DFT results

According to DFT (r2SCAN), CaLaPdPt in Amm2, No. 38 has a unscreened plasma energy of free electrons of 4.01 eV, a least unscreened plasma energy over polarisations of 3.53 eV, a lowest plasmon of 6.93 eV, a sunlight absorbed by an opaque piece of 49 %, a daylight through a 10 nm film of 32 % and a width of hyperbolic range of 0.00 eV.

According to rMS-RPBEl, SiZr<sub>2</sub>N in Immm, No. 71 has a density of states within about 0.2 eV of the Fermi level of 0.516 states/eV per atom and a mean Fermi velocity of 3.748 10⁵ m/s.

According to DFT (PBEsol), fluorite-type platinum dialuminide (+1.12% shear strain between [001] and [110]) has a lowest optical phonon at the zone centre (negative if imaginary) of 236.1 cm⁻¹.

According to DFT (r2SCAN), LaAgO2 in P63/mmc has a mean electron mass of 0.83 electron masses.

At the r²SCAN+rVV10 level, a Fe(110) coating on CaCO<sub>3</sub>(10−14) (remark: this method failed a lab check: a work of adhesion's change between two substrates) shows a work of separation of 0.810 J/m², a work of adhesion (at most twice the metal's surface energy) of 0.814 J/m² and a contact angle of 136 degrees.

At the r²SCAN with HSE06 band edges level, a Pd interstitial (Pd<sub>i</sub>) in hafnium dioxide in Pca2<sub>1</sub>, No. 29 (in the growth that favours it most) (remark: further charges may be stable) shows a formation energy with Fermi level at valence band top (charge -2) of 14.96 eV, a formation energy with Fermi level at valence band top (charge -3) of 20.18 eV and a formation energy with Fermi level at valence band top (charge -4) of 25.93 eV.

At the DFT (r2SCAN) level, ScMnFeGe<sub>2</sub> in I-4m2, No. 119 shows a shear modulus of 53.1 GPa, a Young's modulus of 135 GPa, a Poisson ratio of 0.27, a density of 6.36 g/cm³, a hydrostatic bulk modulus of 95.2 GPa and a universal anisotropy index of 0.72.

According to r²SCAN+rVV10, Sc<sub>4</sub>SnSbTe<sub>2</sub> in P2/m, No. 10 has a colour CIELAB (L*) of 69, a colour CIELAB (a*) of 0.00, a colour CIELAB (b*) of 2 and a colour CIELAB (C*) of 2.

At the r²SCAN+SOC level, Ba<sub>3</sub>Hf<sub>2</sub>S<sub>7</sub> in Cmmm, No. 65 shows a valence spin splitting of 0.00 meV, a valence spin splitting coefficient α of 0.00 eV Å, a conduction spin splitting of 0.00 meV and a conduction spin splitting coefficient α of 0.00 eV Å.

According to r²SCAN with HSE06 band edges, a Fe substitutional on Hf (FeHf) in Hf<sub>2</sub>ON<sub>2</sub> in I4/mmm, No. 139 has a zero phonon line (electron capture at charge 0) of 1.73 eV, a relaxation energy (electron capture at charge 0) of 0.78 eV, a mean phonon energy (electron capture at charge 0) of 76 meV, a lower bound on the Huang Rhys factor (electron capture at charge 0) of 10.4 and an emission peak if radiative (electron capture at charge 0) of 0.94 eV.

At the DFT (r2SCAN) level, EuNi<sub>2</sub>Si<sub>2</sub> in I4/mmm, No. 139 shows a shear modulus of 64.1 GPa, a Young's modulus of 162 GPa, a Poisson ratio of 0.26, a density of 6.95 g/cm³, a hydrostatic bulk modulus of 113 GPa and a universal anisotropy index of 0.33.

At the r²SCAN+rVV10 level, MgBi2 in C2/m shows a field gradient Vzz (Mg) of -0.62 ×10²¹ V/m², a field gradient's asymmetry (Mg) of 0.52, a quadrupole coupling size (Mg) of 2.98 MHz and a highest NQR line (Mg) of 0.855 MHz.

At the r²SCAN+rVV10 level, Ag<sub>5</sub>Br<sub>4</sub>F<sub>2</sub> in C2/m, No. 12 shows a wavelength (dip in reflectance) of 640 nm and a reflectance (dip in reflectance) of 8 %.

According to r²SCAN+D4, BiSb<sub>3</sub>O<sub>8</sub> in C2, No. 5 (+3% biaxial strain in the (001) plane, other dimensions held) has a mean electronic relative permittivity of 4.896 and a long-wavelength refractive index (mean over directions) of 2.213.

According to r²SCAN+rVV10, amorphous Al66Hf34 oxide (remark: a learned potential made the glass) has a density of 5.761 g/cm³, a Young's modulus of 153.882 GPa, a mean coordination of the cations of 5.145, a mean bond length of 1.929 Å and a formation energy of -3.411 eV/atom.

According to DFT (r2SCAN), AgAu<sub>4</sub>Zn in C2/m, No. 12 has a mean Bader charge (Ag) of 0.22 e, a mean Bader charge (Au) of -0.22 e and a mean Bader charge (Zn) of 0.66 e.